- AlNbO4 [I-4m2]: DFT-r2SCAN unit cell volume 136.8 Å³, number of atoms in the cell 12, volume per atom 11.40 Å³
- MgZn2O3 [R3]: DFT-PBEsol conventional cell volume (hexagonal axes) 426.8 Å³, number of atoms in the cell 36, volume per atom 11.86 Å³
- Sr8Mn4SnGe7O4S24 [Cm]: DFT-r2SCAN cell volume 2287 Å³, number of atoms in the cell 96
- Ti3VMoC5 [Cm]: DFT-HSE06 cell volume (Z = 2) 193.5 Å³
- Cs2BaGe4 [P3m1]: DFT-r2SCAN conventional cell volume (7 atoms) 355.0 Å³
- brookite (TiO2): DFT-PBEsol conventional cell volume 255.7 Å³, number of atoms in the cell 24
- CoFe [P21/m]: RPBE unit cell volume (Z = 2) 47.91 Å³, volume per atom 11.98 Å³
- In2Ga3As4Sb [Cm]: r2SCAN+D3(BJ)-ATM unit cell volume (20 atoms) 515.9 Å³
- Cd2HgZn2Se5 [R3m]: PET-OMAD-S+D3(BJ) (machine-learned potential) unit cell volume (hexagonal axes, 30 atoms) 751.6 Å³
- Heusler ScCu2In [Fm-3m]: HSE12s conventional cell volume 264.6 Å³, number of formula units Z 4
- quadruple perovskite SrCu3Fe4O12: DFT-r2SCAN volume of the unit cell 386.0 Å³, number of atoms in the cell 40
- Na3TiCl6 [P21/c]: DFT-PBE unit cell volume 479.2 Å³, number of atoms in the cell 20
- Au3AlRh2S6 [C2/m]: DFT-PBEsol unit cell volume 445.7 Å³, number of atoms in the cell 24
- CdCr2Se4 spinel: HSE06+D3 (remark: D3 may have made this false) unit cell volume 1203 Å³, number of atoms in the cell 56
- TiSSe [P63mc]: PBE+D3(BJ) unit-cell volume 118.4 Å³, number of atoms in the cell 6
- SrZn2N2 [P2/m]: PET-MAD-S 1.6 (machine-learned potential) conventional cell volume (5 atoms) 74.09 Å³